Calculated properties

Calculations on Rh3Pd3Zn3InGa2 [Cmm2, #35] (at 2 GPa) with PBEsol yield a frequency of the lowest Γ-point optical mode (negative values denote imaginary frequencies) of 59.63 cm-1.
Calculations on LiBaP [P-6m2, #187] with PBEsol yield a frequency of the lowest Γ-point optical mode (negative values denote imaginary frequencies) of 107.4 cm-1, a lattice thermal conductivity (κxx + κyy + κzz)/3 at 300 K of 4.432 W/m-K, a lattice thermal conductivity κ⊥ (normal to c) at 300 K of 4.511 W/m-K, a c-axis lattice thermal conductivity at 300 K of 4.272 W/m-K and a κl,avg (300 K, no isotope scattering) of 4.456 W/m-K.